{"formula": "alpha-quartz GeO2", "sg": "P3121", "case": "P on Ge's site next to a vacancy of Ge", "xc": "HSE06", "remark": "P_Ge–v_Ge can rearrange into a lower defect", "net spin moment (charge -1) [μB]": 0}
{"formula": "Ag3Al5", "sg": "P-6m2, no. 187", "xc": "PET-OMat-S (machine-learned potential)", "bulk modulus [GPa]": 83}
{"formula": "Na4Cd2Si3O10", "sg": "C2/c, no. 15", "xc": "r²SCAN", "gap slope with pressure [meV/GPa]": 27.6, "theoretical gap slope with log volume [eV]": -2.08, "theoretical least direct gap slope with log volume [eV]": -2.08, "hydrostatic bulk modulus [GPa]": 75.3}
{"formula": "InAl3P2SbAs", "sg": "Amm2, no. 38", "case": "at 1.5 GPa", "xc": "HISS+SOC", "theoretical band gap [eV]": 0.7}
{"formula": "KSrMnCl6", "sg": "C2/c", "xc": "r²SCAN+U+rVV10", "electron mass (at 11° from [101]) [m_e]": 14, "electron mass (along b) [m_e]": 22}
{"formula": "SbSO", "sg": "I4/mmm, no. 139", "xc": "PBEsol", "volume [Å³ per atom]": 17}
{"formula": "Ba2La2Se5", "sg": "Cmce", "xc": "r²SCAN", "formation energy [eV per atom]": -2.4}
{"formula": "Ca5Au2Zn", "sg": "I4/mcm, no. 140", "xc": "r²SCAN", "plasma frequency [eV]": 3.12, "rms Fermi velocity [×10⁵ m/s]": 4.01, "resistivity times mean free path [×10⁻¹⁶ Ω m²]": 21.4, "lowest plasma frequency [eV]": 2.92, "highest plasma frequency [eV]": 3.22, "resistivity times mean free path along best axis [×10⁻¹⁶ Ω m²]": 20.2}